MgZn₄O₅ [P3m1, #156] | Meep, on r2SCAN with the gap of HSE06 | efficiency of one zone of a flat lens at a wavelength of 633 nm: 21.7 %